Computed values

Formula & Symmetry & Method & Result \\
\hline
cupric sulfate (CuSO4) & Pban & r2SCAN+rVV10 & conventional cell volume (Z = 2) 137.3 Å³ \\
Cd3GaN & Pm-3m & PET-OMAD-S (machine-learned potential) & conventional cell volume (Z = 1) 93.61 Å³; volume per atom 18.72 Å³ \\
CaGa2 & P63/mmc & PBE & conventional cell volume 129.6 Å³; number of formula units Z 2; volume per atom 21.61 Å³ \\
La3N2Se & C2/m & PBEsol & conventional cell volume (Z = 2) 249.3 Å³ \\
Rh2Pd3 & R-3m & PBEsol & conventional cell volume (hexagonal axes) 211.6 Å³; number of atoms in the cell 15 \\
NbCu2 & Fd-3m & HSE12 & conventional cell volume (24 atoms) 334.7 Å³; volume per atom 13.95 Å³ \\
ordered Ba0.5Ca0.5Si & Amm2 & r2SCAN & conventional cell volume (8 atoms) 226.6 Å³ \\
BaSrV4Mo2O16 & C2/m & SevenNet-0 (machine-learned potential) & conventional cell volume 793.3 Å³; number of formula units Z 2 \\
Fe3Co3Ni & I4mm & PET-OMat-S (machine-learned potential) & conventional cell volume 159.1 Å³; number of formula units Z 2 \\
Hf6Ir16Si7 & Fm-3m & r2SCAN & conventional cell volume 1735 Å³; number of formula units Z 4 \\
InIr2O6 & P21/m & r2SCAN & conventional cell volume (18 atoms) 206.8 Å³ \\
Mn3ZnN antiperovskite & - & r2SCAN & conventional cell volume (5 atoms) 61.55 Å³; volume per atom 12.31 Å³ \\